Calculations on BaY$_2$Mg$_3$ in P4/mmm, No. 123 with r²SCAN yield an optical dielectric constant (real part, 633 nm) of -3.5 and an imaginary relative permittivity (2nk) at 633 nm of 12.
Calculations on Ca$_3$In$_2$Ga$_4$ in C2/m, No. 12 with r²SCAN yield an optical dielectric constant (real part, 633 nm) of 1.0 and an imaginary relative permittivity (2nk) at 633 nm of 28.
With r2SCAN+rVV10, we obtain for Sr3InP in C2/m an optical dielectric constant (real part, 633 nm) of 4.9 and an imaginary relative permittivity (2nk) at 633 nm of 13.
Calculations on Mn$_3$Rh$_4$Sb in I4/mmm, No. 139 with r²SCAN yield an optical dielectric constant (real part, 633 nm) of 3.2 and an imaginary relative permittivity (2nk) at 633 nm of 20.
With r²SCAN, we obtain for Rh$_5$Pt$_4$ in I4/mmm, No. 139 an optical dielectric constant (real part, 633 nm) of -32 and an imaginary relative permittivity (2nk) at 633 nm of 27.
Calculations on ScRhSn in P$\bar{6}$2m, No. 189 with r²SCAN yield an optical dielectric constant (real part, 633 nm) of 15 and an imaginary relative permittivity (2nk) at 633 nm of 21.
Calculations on Zr$_3$TaRu$_4$ in R$\bar{3}$m, No. 166 with r²SCAN yield an optical dielectric constant (real part, 633 nm) of 7.3 and an imaginary relative permittivity (2nk) at 633 nm of 23.
Calculations on MgZr$_5$Ir$_6$ in Immm, No. 71 with r²SCAN yield an optical dielectric constant (real part, 633 nm) of -1.5 and an imaginary relative permittivity (2nk) at 633 nm of 23.
With r²SCAN, we obtain for CaScTaIr$_2$ in I$\bar{4}$m2, No. 119 an optical dielectric constant (real part, 633 nm) of 3.8 and an imaginary relative permittivity (2nk) at 633 nm of 14.
With r²SCAN, we obtain for Ag$_5$Ga$_4$ in I4/mmm, No. 139 an optical dielectric constant (real part, 633 nm) of -30 and an imaginary relative permittivity (2nk) at 633 nm of 19.
Calculations on CaLaMg4 in Imm2 with r²SCAN yield an optical dielectric constant (real part, 633 nm) of -12 and an imaginary relative permittivity (2nk) at 633 nm of 11.
Calculations on MoMnIrSi in F$\bar{4}$3m, No. 216 with r²SCAN yield an optical dielectric constant (real part, 633 nm) of 21 and an imaginary relative permittivity (2nk) at 633 nm of 23.
With r²SCAN, we obtain for CaAu$_8$Al$_4$ in I4/mmm, No. 139 an optical dielectric constant (real part, 633 nm) of -15 and an imaginary relative permittivity (2nk) at 633 nm of 14.
Calculations on TaNb$_4$Cu$_4$Si$_4$ in I4/m, No. 87 with r²SCAN yield an optical dielectric constant (real part, 633 nm) of 3.5 and an imaginary relative permittivity (2nk) at 633 nm of 21.
With r2SCAN+rVV10, we obtain for Ba$_2$IrSi in R3m, No. 160 an optical dielectric constant (real part, 633 nm) of -1.9 and an imaginary relative permittivity (2nk) at 633 nm of 11.
With r²SCAN, we obtain for LaNiZn$_2$Ga in P4/mmm, No. 123 an optical dielectric constant (real part, 633 nm) of 4.4 and an imaginary relative permittivity (2nk) at 633 nm of 23.
With r²SCAN, we obtain for La$_2$RhIr$_3$Sn$_4$ in P$\bar{4}$m2, No. 115 an optical dielectric constant (real part, 633 nm) of 1.0 and an imaginary relative permittivity (2nk) at 633 nm of 15.
With r²SCAN, we obtain for SrAu$_4$Ga$_4$ in P4$_2$/nmc, No. 137 an optical dielectric constant (real part, 633 nm) of -13 and an imaginary relative permittivity (2nk) at 633 nm of 21.
With r²SCAN, we obtain for CeZn$_2$Ga$_2$ in I4/mmm, No. 139 an optical dielectric constant (real part, 633 nm) of 0.64 and an imaginary relative permittivity (2nk) at 633 nm of 26.
Calculations on YMg$_2$CuAu$_4$ in R$\bar{3}$m, No. 166 with r²SCAN yield an optical dielectric constant (real part, 633 nm) of -15 and an imaginary relative permittivity (2nk) at 633 nm of 13.
Calculations on Sc$_5$HfCu$_6$ in Cmmm, No. 65 with r²SCAN yield an optical dielectric constant (real part, 633 nm) of -2.3 and an imaginary relative permittivity (2nk) at 633 nm of 8.1.
With r2SCAN+rVV10, we obtain for Bi$_2$SbSe$_3$ in P$\bar{3}$m1, No. 164 an optical dielectric constant (real part, 633 nm) of 25 and an imaginary relative permittivity (2nk) at 633 nm of 13.
Calculations on LaYRh2In4 in Amm2 with r²SCAN yield an optical dielectric constant (real part, 633 nm) of 3.0 and an imaginary relative permittivity (2nk) at 633 nm of 19.
With r²SCAN, we obtain for Sc$_{12}$Pd$_6$Bi in Im$\bar{3}$, No. 204 an optical dielectric constant (real part, 633 nm) of 0.42 and an imaginary relative permittivity (2nk) at 633 nm of 18.